Calculated properties

TaRuNi4 [F-43m] / LDA+SOC / density of states within about 0.2 eV of the Fermi energy: 1.211 states/eV per atom / max. atomic spin moment m_s: 0.237 Bohr magnetons / magnitude of the largest atomic orbital magnetic moment: 0.009 Bohr magnetons
RuAl2 [Cmcm, orthorhombic] / HSE06 / density of states within about 0.2 eV of the Fermi energy: 0.239 states/eV per atom / Hill-averaged shear modulus G_H: 99.04 GPa / VRH-averaged elastic modulus E: 251.7 GPa / ΔE relative to Fddd: 94.00 meV atom⁻¹ / Poisson's ratio (Hill): 0.270 / longitudinal acoustic velocity (polycrystalline average): 7.076 km s⁻¹